Q: What does DFT (r2SCAN) give for Zr6Pd5Cu (P-1)?
A: The formation energy is -0.53 eV atom⁻¹.

Q: What does r2SCAN+rVV10 give for C9H8CuN4O3 (#2)?
A: The hydrostatic pressure coefficient of the energy gap is -166 meV/GPa, the calculated volume deformation potential of the band gap aV is 2.11 eV, the calculated aV (lowest direct gap) is 2.12 eV and the bulk modulus (K) is 12.7 GPa.

Q: What does DFT (r2SCAN) give for LaRh2Sn2 (#139)?
A: The 5d-projected electron count per La site in the occupied bands is 2.0, the occupied La 5d band center relative to the Fermi level is -2.37 eV, the 4f-projected electron count per La site in the occupied bands is 0.2, the occupied La 4f band center relative to the Fermi level is -1.77 eV, the 4d-projected electron count per Rh site in the occupied bands is 8.4 and the occupied Rh 4d band center relative to the Fermi level is -2.61 eV.

Task: estimate the r2SCAN+rVV10 result for cubic Si (100) with a monoclinic NdS2 (100) overlayer.
Answer: shortest interatomic distance across the interface 2.26 angstrom